At the r²SCAN+rVV10 level, BiHg₃SeS₃Br (#186) shows a lowest Γ-point optical vibrational wavenumber of 22 cm⁻¹ and a wavenumber of the highest vibrational mode at the Brillouin zone center with TO–LO splitting of 323 cm⁻¹.